Calculated properties

We ran DFT (r2SCAN) on ordered CuIn<sub>1.5</sub>Ga<sub>0.5</sub> (P-4m2) and found that its elastic constant C<sub>11</sub> is 120 GPa, its elastic constant C<sub>12</sub> is 50.0 GPa, its elastic constant C<sub>13</sub> is 51.9 GPa, its elastic constant C<sub>33</sub> is 113 GPa, its elastic constant C<sub>44</sub> is 32.8 GPa and its elastic constant C<sub>66</sub> is 30.6 GPa. When Hg<sub>3</sub>BeS<sub>4</sub> (I-42m) is calculated with DFT (r2SCAN), the elastic constant C<sub>11</sub> is 86.8 GPa, the elastic constant C<sub>12</sub> is 58.0 GPa, the elastic constant C<sub>13</sub> is 57.8 GPa, the elastic constant C<sub>33</sub> is 83.9 GPa, the elastic constant C<sub>44</sub> is 28.8 GPa and the elastic constant C<sub>66</sub> is 33.4 GPa. We ran DFT (r2SCAN) on SrCu2Zn3 (Cmcm) and found that its elastic constant C<sub>44</sub> is 48.3 GPa, its elastic constant C<sub>55</sub> is 25.9 GPa and its elastic constant C<sub>66</sub> is 21.4 GPa. When LaRhAuAl<sub>2</sub> (P4/nmm) is calculated with DFT (r2SCAN), the elastic constant C<sub>11</sub> is 189 GPa, the elastic constant C<sub>12</sub> is 75.0 GPa, the elastic constant C<sub>13</sub> is 79.9 GPa, the elastic constant C<sub>33</sub> is 147 GPa, the elastic constant C<sub>44</sub> is 43.6 GPa and the elastic constant C<sub>66</sub> is 51.2 GPa. When Y<sub>3</sub>InTe<sub>6</sub> (Cmc2<sub>1</sub>) is calculated with r²SCAN+rVV10, the elastic constant C<sub>44</sub> is 16.2 GPa, the elastic constant C<sub>55</sub> is 19.1 GPa and the elastic constant C<sub>66</sub> is 17.0 GPa. When ZnInSnS<sub>4</sub> (Imma) is calculated with DFT (r2SCAN), the elastic constant C<sub>11</sub> is 113 GPa, the elastic constant C<sub>12</sub> is 38.2 GPa, the elastic constant C<sub>13</sub> is 57.3 GPa, the elastic constant C<sub>22</sub> is 121 GPa, the elastic constant C<sub>23</sub> is 63.1 GPa and the elastic constant C<sub>33</sub> is 95.0 GPa. When CuAl<sub>2</sub>Si<sub>2</sub>O<sub>7</sub>F<sub>2</sub> (Pnma) is calculated with DFT (r2SCAN), the elastic constant C<sub>11</sub> is 260 GPa, the elastic constant C<sub>12</sub> is 80.9 GPa, the elastic constant C<sub>13</sub> is 93.3 GPa, the elastic constant C<sub>22</sub> is 316 GPa, the elastic constant C<sub>23</sub> is 78.7 GPa and the elastic constant C<sub>33</sub> is 190 GPa. We ran DFT (r2SCAN) on La<sub>2</sub>SnF<sub>8</sub> (C2/m) and found that its elastic constant C<sub>46</sub> is 1.3 GPa. We ran r²SCAN+U on NiFeNbO<sub>4</sub>F<sub>2</sub> (Pm) and found that its elastic constant C<sub>46</sub> is -0.1 GPa. When Sr<sub>5</sub>Mg<sub>4</sub>Ga<sub>4</sub> (I4/m) is calculated with DFT (r2SCAN), the elastic constant C<sub>16</sub> is 6.2 GPa. When perovskite CaRhO3 (Pnma) is calculated with DFT (r2SCAN), the elastic constant C<sub>11</sub> is 297 GPa, the elastic constant C<sub>12</sub> is 132 GPa, the elastic constant C<sub>13</sub> is 167 GPa, the elastic constant C<sub>22</sub> is 307 GPa, the elastic constant C<sub>23</sub> is 114 GPa and the elastic constant C<sub>33</sub> is 247 GPa. When SrNiIO6 (C2, #5) is calculated with DFT (r2SCAN), the elastic constant C<sub>46</sub> is -18.8 GPa. We ran DFT (r2SCAN) on Cu<sub>3</sub>Ag (P4/nmm) and found that its elastic constant C<sub>11</sub> is 201 GPa, its elastic constant C<sub>12</sub> is 94.9 GPa, its elastic constant C<sub>13</sub> is 133 GPa, its elastic constant C<sub>33</sub> is 153 GPa, its elastic constant C<sub>44</sub> is 75.5 GPa and its elastic constant C<sub>66</sub> is 42.6 GPa. When CsNa<sub>2</sub>Cl<sub>3</sub>·2H<sub>2</sub>O (C2/c) is calculated with DFT (r2SCAN), the elastic constant C<sub>46</sub> is -1.2 GPa. When ZrMoSi (Pnma) is calculated with DFT (r2SCAN), the elastic constant C<sub>44</sub> is 126 GPa, the elastic constant C<sub>55</sub> is 107 GPa and the elastic constant C<sub>66</sub> is 139 GPa. When Nd<sub>5</sub>Cu<sub>5</sub>O<sub>13</sub> (P2/m) is calculated with DFT (r2SCAN), the elastic constant C<sub>11</sub> is 230 GPa, the elastic constant C<sub>12</sub> is 115 GPa, the elastic constant C<sub>13</sub> is 118 GPa, the elastic constant C<sub>22</sub> is 339 GPa, the elastic constant C<sub>23</sub> is 116 GPa and the elastic constant C<sub>33</sub> is 230 GPa.